PBE+D3 run on CuAu-I Ga0.5Al0.5As (remark: doubtful) finished: static dielectric constant = 13.6
r²SCAN run on hcp Sc (P63/mmc), -4.5% uniaxial strain along [0001], other dimensions held finished: DOS within ~0.2 eV of EF = 1.741 states/eV per atom, average band velocity magnitude at EF = 2.682 10⁵ m/s, direction-averaged Drude plasma frequency = 4.094 eV, bare in-plane plasma frequency ωp,ab = 3.370 eV, intraband plasma frequency ωp (E ∥ c) = 5.250 eV, mean ρ0 × λ over crystal directions = 8.833 10⁻¹⁶ Ω m²
r2SCAN+U+rVV10 run on MnBr2 (Cmcm) finished: largest atomic magnetic moment = 4.51 Bohr magnetons, μ_0M_s = 0.00 T, energy advantage of parallel spin alignment over the best alternative arrangement = -28.8 meV per magnetic atom; vs lab value: MnBr2 (CdI2 type, P-3m1): ordered moment = 5 μB (for Mn)
r2SCAN+rVV10 run on CrHg3Se2F6 (P-3m1) finished: density ρ = 6.97 g/cc, E_compound − E_competing phases = 60 meV atom⁻¹, atomization energy per atom = 3.09 eV/atom
r²SCAN run on PtBaCl4 (P4_2/mmc) finished: E_f = -1.73 eV/atom
r2SCAN+rVV10 run on Ti4CNF4 (P2/m) finished: photon-energy span of the optically clear window above the lowest-lying plasmon mode = 0.00 eV, width of the hyperbolic energy window = 1.36 eV, metric chroma (C*) = 4, lightness L* = 77, a* = 0.00, b* (yellowness/blueness) = 4
PBEsol run on VNbC (P3m1) finished: (ρλ)_c = 19.94 10⁻¹⁶ Ω m²
r2SCAN+rVV10 run on Pd2Se2S (Cmc2_1) finished: calculated E_gap = 0.00 eV